Calculated properties

Compound  Symmetry  Theory  Remark  Result
KGaH3BP2O10  C2/c  DFT-r2SCAN  has imaginary modes  largest imaginary phonon frequency -478 cm^-1; ω_max 3634 cm^-1; maximum ωLO(Γ) 3634 cm^-1
C9H4S4  C2/c  r2SCAN+rVV10  -  hole effective mass along [010] 8.4 m₀; [101] hole mass 25 m₀